{"compound": "GdAgGe (gadolinium silver germanide)", "space_group": "P-62m, no. 189", "method": "rev-vdW-DF2", "conventional cell volume (9 atoms) [Å³]": 188.8}
{"compound": "A15 Cr3Ru", "space_group": "Pm-3n", "method": "GAM", "conventional cell volume (8 atoms) [Å³]": 97.86}
{"compound": "cubic K2SnCl6", "space_group": "Fm-3m", "method": "PET-OMat-S (machine-learned potential)", "conventional cell volume (36 atoms) [Å³]": 1078, "volume per atom [Å³]": 29.96}
{"compound": "BiSbSSe2", "space_group": "C2/m, no. 12", "method": "SevenNet-0+D3(BJ) (machine-learned potential)", "conventional cell volume (20 atoms) [Å³]": 526.5, "volume per atom [Å³]": 26.33}
{"compound": "PtCo8 intermetallic", "space_group": "I4/mmm, no. 139", "method": "PBEsol", "conventional cell volume [Å³]": 197.4, "number of formula units Z": 2, "volume per atom [Å³]": 10.97}
{"compound": "BeCdSnO4 (beryllium cadmium tin oxide)", "space_group": "I-4, no. 82", "method": "r2SCAN+D3(BJ)", "conventional cell volume (14 atoms) [Å³]": 185.7}
{"compound": "InAlTe3 (indium aluminum telluride)", "space_group": "P6_3/mmc, no. 194", "method": "PET-OMat-S (machine-learned potential)", "conventional cell volume [Å³]": 324.8, "number of atoms in the cell": 10}
{"compound": "Ta2Fe3Ge", "space_group": "P63/mmc", "method": "r2SCAN", "conventional cell volume [Å³]": 163.6, "number of atoms in the cell": 12}